{"compound": "Ir2 Sn3", "space_group": "P6_3/mmc", "method": "DFT (r2SCAN)", "PDOS(E_F) of iridium 5d orbitals per eV per atom of Ir": 0.34, "PDOS(E_F) of tin 5s orbitals per eV per atom of Sn": 0.039, "PDOS(E_F) of tin 5p orbitals per eV per atom of Sn": 0.23}
{"compound": "As2 V1 Zr6", "space_group": "P-62m", "method": "DFT (r2SCAN)", "PDOS(E_F) of zirconium 4d orbitals per eV per atom of Zr": 0.87, "PDOS(E_F) of vanadium 3d orbitals per eV per atom of V": 1.07, "PDOS(E_F) of arsenic 4s orbitals per eV per atom of As": 0.005, "PDOS(E_F) of arsenic 4p orbitals per eV per atom of As": 0.088}
{"compound": "KCu4Sb2", "space_group": "R-3m", "method": "DFT (r2SCAN)", "PDOS(E_F) of copper 3d orbitals per eV per atom of Cu": 0.12, "PDOS(E_F) of antimony 5s orbitals per eV per atom of Sb": 0.017, "PDOS(E_F) of antimony 5p orbitals per eV per atom of Sb": 0.50}
{"compound": "Co2 La6 Zn1", "space_group": "Immm", "method": "DFT (r2SCAN)", "PDOS(E_F) of lanthanum 5d orbitals per eV per atom of La": 0.81, "PDOS(E_F) of lanthanum 4f orbitals per eV per atom of La": 0.089, "PDOS(E_F) of cobalt 3d orbitals per eV per atom of Co": 0.56, "PDOS(E_F) of zinc 3d orbitals per eV per atom of Zn": 0.017}